Crystal & Symmetry & Case & Functional & Remark & Result \\
\hline
SrSiP$_{2}$ & I$\bar{4}$2d & - & r2SCAN with spin–orbit coupling & - & intrinsic carrier conc. (T = 900 K) 6.6e+15 per cm³ \\
alpha-quartz SiO2 & P3221 & Al on Si's site next to S on O's site & HSE & Al_Si–S_O(+3) may not be converged; S_O(+2) may not be converged; the host may rearrange around S_O(+2) & association energy for E$_{F}$ at the VBM (positive if bound) 4.02 eV \\
HfIr$_{7}$ & Fm$\bar{3}$m & - & r²SCAN & - & hafnium electric field gradient (V$_{zz}$) 0.00 ×10²¹ V/m² \\
NaSr$_{2}$AgCl$_{6}$ & R3 & - & GGA-PBEsol & - & average volume per atom 27 Å^3/atom \\
ErWC2 & Pnma & - & r²SCAN & - & bare conduction-electron plasma energy E$_{p}$ 3.34 eV; minimum unscreened plasma energy over polarizations 2.53 eV; lowest-energy plasmon 17.38 eV; solar absorptance α$_{s}$ (opaque) 50 %; T$_{vis}$ of a 10 nm film 26 %; width of the energy range where the principal components of Re ε differ in sign 0.00 eV \\
NiCu$_{5}$ & C2/m & - & r²SCAN & - & minimum Cu–Cu interatomic distance 2.50 Å; minimum nickel–copper bond distance d$_{min}$ 2.51 Å \\
BaLaSbS2 & P4/nmm & - & r2SCAN+rVV10 & - & net magnetization 0.0 μB per atom \\
Al$_{4}$NP$_{2}$As & Pmm2 & - & HSE & doubtful & calculated electronic band gap 0.3 eV \\